According to r2SCAN meta-GGA, cubic perovskite BaCrO3 in Pm-3m (remark: not the ground state) has a unit-cell volume (5 atoms) of 60.27 Å³.